Calculated properties

crystal	symmetry	system	method	result
Y₄Ti₃GeO₁₄	R3̄m	-	HSE	calculated E_gap 4.5 eV
BaSrIrO₄	I4mm	-	r²SCAN	Curie–Weiss temperature 342 K
YPd₂Zn₁₀	Fmmm	-	r²SCAN	Re(ε) at 633 nm -12; dielectric loss factor ε″ at 633 nm wavelength 12
Nb₅Pd	Cmmm	non-spin-polarized	r²SCAN	formation energy per atom -0.1 eV per atom